## TiW$_{5}$Al$_{2}$C$_{4}$ (P3m1, trigonal)
GGA-PBEsol results
cell volume V (Z = 1): 147.0 Å³

## Pt$_{4}$Ni$_{6}$LiAu (I4/mmm, tetragonal)
MACE-MPA-0 (machine-learned potential) results
volume of the unit cell (Z = 2): 320.6 Å³
volume per atom: 13.36 Å³

## K2WTcO6 (Fm-3m)
r²SCAN results
unit cell volume: 483.6 Å³
number of atoms in the cell: 40
volume per atom: 12.09 Å³

## KTbS$_{2}$ (R-3m, rhombohedral)
r2SCAN+rVV10 results
cell volume V (hexagonal axes, Z = 3): 307.8 Å³

## AgAuTe (C2/m)
PET-OMat-S (machine-learned potential) results
remark: doubtful: it relaxed to a cell whose proportions differ from the given one's by over 8%
volume of the unit cell (Z = 4): 310.3 Å³
volume per atom: 25.86 Å³

## monoclinic Ag2BeBr3I (Cm)
GFN1-xTB (tight binding) results
volume of the unit cell (Z = 2): 448.8 Å³
volume per atom: 32.06 Å³

## Be$_{2}$Si$_{2}$Bi$_{3}$Sb (C2, monoclinic)
r²SCAN results
cell volume (Z = 2): 424.7 Å³

## pyrochlore samarium zirconate
r²SCAN results
unit cell volume (88 atoms): 1198 Å³

## ScZr$_{3}$O (Pm-3m, cubic)
r²SCAN results
unit cell volume: 94.20 Å³
number of atoms in the cell: 5

## K$_{3}$Li$_{2}$Ba$_{3}$Al$_{4}$O$_{2}$(BO$_{3}$)$_{6}$F (P-62c, hexagonal)
r²SCAN results
unit cell volume: 1094 Å³
number of atoms in the cell: 78

## Tl$_{2}$Cd$_{5}$Se$_{8}$ (I-4m2, tetragonal)
r2SCAN+rVV10 results
volume of the unit cell: 868.2 Å³
number of formula units Z: 2

## Ba2TlNbO6 (I4/m)
MACE-MPA-0+D3(BJ) (machine-learned potential) results
cell volume (Z = 2): 307.2 Å³